Simulation summary

Within r2SCAN, tetragonal Cu3Zr4 [I4/mmm, #139] is found to have a line resistivity at 8 nm linewidth and 300 K (square cross-section, r2SCAN with any spin-orbit coupling correction) of 46.0 micro-ohm cm, a Drude relaxation time at 300 K (r2SCAN, with any spin-orbit correction) of 7.9 fs, a ρ_ph(77 K) from Ziman's formula (r2SCAN, with any SOC correction) of 7.48 micro-ohm cm, a bare plasma frequency from the r2SCAN functional, after any correction for spin-orbit effects of 3.92 eV, a d ln ρ_e-ph/dT at T = 300 K (r2SCAN, SOC-corrected where applicable) of 0.352 % per K and a resistivity anisotropy ρ_max/ρ_min of 1.73.
Within r2SCAN, Ta2VPt [P42/mmc] is found to have a calculated E_gap with SO coupling of 0.00 eV.